{"compound": "hexagonal tungsten silicide", "method": "r²SCAN", "unit cell volume (9 atoms) [Å³]": 120.2, "volume per atom [Å³]": 13.35}
{"compound": "tetragonal cobalt distannide", "space_group": "I4/mcm", "method": "HSE06", "unit cell volume (12 atoms) [Å³]": 212.4}
{"compound": "Hf2SeSH4", "space_group": "P4/mmm", "method": "PBE", "unit cell volume (Z = 2) [Å³]": 310.9}
{"compound": "hexagonal KCaSb", "space_group": "P63/mmc", "method": "r²SCAN+rVV10", "unit cell volume (6 atoms) [Å³]": 188.5, "volume per atom [Å³]": 31.41}
{"compound": "D019 MoCo3", "method": "MACE-MPA-0 (machine-learned potential)", "unit cell volume (8 atoms) [Å³]": 92.59}
{"compound": "stannite-type CZGeS", "method": "r²SCAN", "unit cell volume (16 atoms) [Å³]": 296.1, "volume per atom [Å³]": 18.51}
{"compound": "tetragonal SrPd2SnP", "space_group": "I4mm", "method": "r²SCAN", "unit cell volume [Å³]": 206.5, "number of atoms in the cell": 10}
{"compound": "cubic Pd4Zn3Si", "space_group": "Im-3m", "method": "r²SCAN", "unit cell volume [Å³]": 221.4, "number of formula units Z": 2}
{"compound": "orthorhombic KMgHBr2", "space_group": "Pmmm", "method": "LDA", "unit cell volume [Å³]": 109.5, "number of atoms in the cell": 5}
{"compound": "hexagonal Y3InN2", "space_group": "P63/mmc", "method": "optPBE-vdW", "unit cell volume [Å³]": 230.1, "number of atoms in the cell": 12, "volume per atom [Å³]": 19.18}
{"compound": "cubic diindium monoxide", "space_group": "Pn-3m", "method": "MACE-MPA-0 (machine-learned potential)", "unit cell volume (Z = 2) [Å³]": 133.3}
{"compound": "SmScO3", "space_group": "Pnma", "method": "LAK", "unit cell volume (Z = 4) [Å³]": 260.0}
{"compound": "rhombohedral La2Rh3Ge", "space_group": "R-3m", "method": "PBEsol", "unit cell volume (hexagonal axes, Z = 3) [Å³]": 330.8}
{"compound": "tetragonal NiCuAl4", "space_group": "P4/mmm", "method": "PET-OMat-S (machine-learned potential)", "unit cell volume (Z = 1) [Å³]": 93.71}
{"compound": "tetragonal ErCo2Zn2C", "space_group": "P4/mmm", "method": "r²SCAN", "unit cell volume (Z = 1) [Å³]": 78.78}
{"compound": "monoclinic ordered Zr0.5Ti0.5O2", "space_group": "P21/c", "method": "MACE-MPA-0+D3(BJ) (machine-learned potential)", "unit cell volume (12 atoms) [Å³]": 140.8}
{"compound": "triclinic Mg3(BO3)(CO3)(OH)", "space_group": "P-1", "method": "HSE06", "unit cell volume (Z = 2) [Å³]": 239.7}
{"compound": "tetragonal NaSn2Cl5", "space_group": "I4/mcm", "method": "r²SCAN+rVV10", "unit cell volume [Å³]": 815.0, "number of atoms in the cell": 32}
{"compound": "monoclinic AgBS2", "space_group": "C2/c", "method": "PBEsol", "unit cell volume (Z = 4) [Å³]": 307.3}
{"compound": "monoclinic Co2PtAl4", "space_group": "C2/m", "method": "r²SCAN", "unit cell volume [Å³]": 187.7, "number of formula units Z": 2}
{"compound": "triclinic AgSiF6", "space_group": "P-1", "method": "PET-MAD-S 1.6 (machine-learned potential)", "unit cell volume [Å³]": 97.29, "number of formula units Z": 1}
{"compound": "vacancy-ordered double perovskite cesium hexaiodoplatinate(IV)", "method": "PBEsol", "unit cell volume (36 atoms) [Å³]": 1437, "volume per atom [Å³]": 39.91}
{"compound": "trigonal Ti2AgAl3", "space_group": "P3m1", "method": "EAM (force field)", "unit cell volume (6 atoms) [Å³]": 103.3}
{"compound": "tetragonal Sc3ZrAu2", "space_group": "P4/mmm", "method": "PBEsol", "unit cell volume (6 atoms) [Å³]": 120.8, "volume per atom [Å³]": 20.14}